Sc4Ag2GaAl intermetallic [R-3m] by r2SCAN -> C11 154 GPa, C12 62.1 GPa, C13 46.0 GPa, C33 167 GPa, C44 35.7 GPa, C14 -13.5 GPa
ordered HgTe0.75Se0.25(110) surface [Pmn21], top layer HgTe, then HgTe and HgTe by r2SCAN+rVV10 -> outward displacement of the outermost Hg atoms relative to the slab centre -0.69 Å, outward displacement of the outermost Te atoms relative to the slab centre 0.17 Å